First-principles data

CaScRh2 in P4/mmm, on the lattice of CaYRh2 by PBEsol -> resistivity from phonons at 300 K (in the basal plane) 4.652 μΩ cm, resistivity from phonons at 300 K (along c) 5.173 μΩ cm, electron-phonon coupling constant λ 0.110, electrons' mean free path at 300 K 29.14 nm
LaNi₂In in R-3m by r²SCAN -> resistivity from phonons at 300 K (in the basal plane) 21.80 μΩ cm, resistivity from phonons at 300 K (along c) 75.36 μΩ cm, electron-phonon coupling constant λ 0.537, electrons' mean free path at 300 K 4.503 nm